Computed values

Crystal, Symmetry, Theory, Local magnetic moment on U [μ_B], Local magnetic moment on Ni [μ_B]
UNiC2, P4/nmm, DFT-r2SCAN, 1.01, 0.56